Simulation summary

Crystal  Space group  Case  Functional  Result
tungsten telluride W5Te8  C2/m, no. 12  uniaxial strain ∥ [001]: -1.5%  r²SCAN  longest distance from W to its first shell of neighbours 3.045 Å; mean transverse strain 0.341 %
barium zincate  P3121, no. 152  -  r²SCAN  largest longitudinal e 0.73 C/m²; largest longitudinal d 11.4 pC/N; largest shear d 22.9 pC/N; size of hydrostatic d 0.0 pC/N; largest longitudinal g 85.1 mV m/N; largest thickness coupling k2 3.2 %
silver aluminum sulfide  P3m1, no. 156  n-type conduction  HSE06 + SOC  Seebeck coefficient at 900 K (doping 1e+18 per cm³) -682 μV/K; Seebeck coefficient at 900 K (doping 1e+19 per cm³) -485 μV/K; Seebeck coefficient at 900 K (doping 1e+20 per cm³) -291 μV/K; Seebeck coefficient at 900 K (doping 1e+21 per cm³) -114 μV/K
intermetallic LiPtGa  P63/mmc, no. 194  -  r2SCAN+rVV10  formation energy -0.70 eV/atom
LaZnInSe3  Pnma  -  r2SCAN+rVV10  energy above hull 84 meV/atom; cohesive energy 4.06 eV/atom; density 5.82 g/cm³
intermetallic TbNiZn  P-62m, no. 189  -  r²SCAN  electrons per atom (filled shells, Tb 5d) 2.5; band centre from the Fermi level (filled shells, Tb 5d) -2.26 eV; electrons per atom (filled shells, Ni 3d) 9.0; band centre from the Fermi level (filled shells, Ni 3d) -1.83 eV; electrons per atom (filled shells, Zn 3d) 9.9; band centre from the Fermi level (filled shells, Zn 3d) -7.24 eV
strontium gallium aluminum silicide Sr2Ga3Al4Si  P-4m2, no. 115  -  GGA-PBEsol  bulk modulus 61 GPa
Au2TeS  Cm, no. 8  at T = 300 K  r2SCAN+rVV10  median speed (heat carriers along the worst direction) 0.66 km/s; median lifetime (heat carriers along the worst direction) 25 ps